Computed values

Task: estimate the r²SCAN+rVV10 result for Tl3Sr2PaSe6 in C2/m.
Answer: calculated band gap 1.42 eV

Q: What does DFT (r2SCAN) give for BaCePb in P4/nmm?
A: The energy of formation is -0.65 eV/atom.

Task: estimate the DFT (r2SCAN) result for the 193Ir Mössbauer resonance in Ca6IrZn in Amm2.
Answer: isomer shift against Ir metal (Ir) 2.13 mm/s

Task: estimate the DFT (PBEsol) result for V6B3C in Amm2.
Answer: bulk modulus 287 GPa

Task: estimate the HSE06 with spin–orbit coupling result for electrons in Ag2HfAs2O6 in C2/m.
Answer: highest power factor over relaxation time (300 K) 3.1 ×10¹⁰ W/(m K² s), highest power factor over relaxation time (600 K) 8.3 ×10¹⁰ W/(m K² s) and highest power factor over relaxation time (900 K) 14 ×10¹⁰ W/(m K² s)

Task: estimate the r²SCAN with spin–orbit coupling result for BaAcMnS4 in Cmcm.
Answer: magnetic anisotropy constant 0.061 MJ/m³, magnetic anisotropy energy 0.065 meV per magnetic atom, magnetic anisotropy field 0.56 T, magnetic hardness parameter 1.02, bound on the energy product 15 kJ/m³ and spin magnetisation 0.27 T

Q: What does r²SCAN-L give for TiCo2Al2 in I4/mmm (at 2 GPa)?
A: The density of states within about 0.2 eV of the Fermi level is 0.767 states/eV per atom, the spin polarisation near the Fermi level is -21.02 % and the largest spin moment on one atom is 1.381 μB.

Q: What does r²SCAN+rVV10 give for ZrNbTe3 in C2/m (remark: metallic, and in good metals electrons carry most of the heat)?
A: The bulk over shear modulus is 1.54, the longitudinal sound speed is 4.44 km/s, the transverse sound speed is 2.62 km/s, the mean sound speed is 2.90 km/s, the Debye temperature is 296 K and the minimum lattice thermal conductivity is 0.63 W/(m K).

Task: estimate the DFT (r2SCAN) result for Hf4CuInN2 in P-6m2.
Answer: interband ε2 (0.5 eV) 39, interband ε2 (0.75 eV) 25, interband ε2 (1 eV) 29, interband ε2 (1.25 eV) 39, interband ε2 (1.5 eV) 34 and interband ε2 (2 eV) 17

Q: What does DFT (r2SCAN) give for NaNp2F7 in C2/m?
A: The energy above hull is 97 meV/atom, the cohesive energy is 5.46 eV/atom, the density is 6.56 g/cm³ and the formation energy with spin-orbit coupling is -3.814 eV/atom.

Task: estimate the r²SCAN+rVV10 with HSE06 band edges result for Pnnm OsP2 (010)/P63/mmc MoTe2 (0001).
Answer: valence offset (film less substrate) -0.310 eV and conduction offset (film less substrate) -0.142 eV

Task: estimate the r²SCAN with HSE06 band edges result for Al on Zr's site in Hf7ZrO16 in P-1 (in the growth that favours it most).
Answer: formation energy with Fermi level at valence band top (charge +1) 2.12 eV, formation energy with Fermi level at valence band top (charge 0) 2.63 eV and formation energy with Fermi level at valence band top (charge -1) 3.77 eV

Task: estimate the r²SCAN shifted to the HSE06 gap result for YCdInS4 in Imma.
Answer: calculated onset above band gap 0.12 eV, onset of direct absorption at 10 per μm 3.59 eV, direct absorption at 589 nm 0.00 per μm and efficiency of an ideal solar cell 0.5 μm thick by direct absorption 16.5 %

Task: estimate the hybrid DFT (HSE06) result for Ba5Bi3O in I4/mcm.
Answer: calculated least direct gap 0.44 eV

Q: What does r²SCAN+U give for Sr2FeNbO6 in P21/c (at 300 K)?
A: The frequency below which heat is carried (50%) is 101 cm-1 and the frequency below which heat is carried (90%) is 323 cm-1.

Q: What does DFT (r2SCAN) give for WFe4Ni in F-43m?
A: The mean Bader charge (W) is 0.48 e, the mean Bader charge (Fe) is -0.08 e and the mean Bader charge (Ni) is -0.17 e.

Task: estimate the DFT (r2SCAN) result for SmFe2Ge2 in I4/mmm (remark: 4f moments left out).
Answer: log moment slope with log volume 0.63 and hydrostatic bulk modulus 110 GPa

Task: estimate the DFT (r2SCAN) result for CmIr2 in Fd-3m.
Answer: plasma frequency 2.76 eV, rms Fermi velocity 3.50 ×10⁵ m/s, resistivity times mean free path 24.4 ×10⁻¹⁶ Ω m² and spin polarisation of current -22 %

Q: What does r²SCAN+U+rVV10 give for CsTlWCl6 in P312?
A: The nearest neighbours (W–Cl) is 2.40 Å, the nearest neighbours (Tl–Cl) is 3.15 Å and the nearest neighbours (Cs–Cl) is 3.41 Å.

Task: estimate the r²SCAN+rVV10 result for Tl3CmS3 in P21/m.
Answer: mean Bader charge (Tl) 0.53 e, mean Bader charge (Cm) 1.83 e and mean Bader charge (S) -1.14 e

Q: What does r²SCAN+rVV10 give for La2YScSb4 in P2/m?
A: The states at Fermi level with spin-orbit coupling is 0.12 per eV per atom.

Q: What does DFT (r2SCAN) give for ZrAgIn in P63/mmc?
A: The interband ε2 (3 eV) is 11 and the interband ε2 (5 eV) is 13.

Q: What does DFT (r2SCAN) give for Ca2IrCu3Sn4 in P-4m2?
A: The wavelength (dip in reflectance) is 420 nm and the reflectance (dip in reflectance) is 45 %.

Task: estimate the hybrid DFT (HSE06) result for Mn2VF8 in I-42m.
Answer: sizes of the largest moments within atomic spheres (Mn) 4.19 μB and sizes of the largest moments within atomic spheres (V) 0.98 μB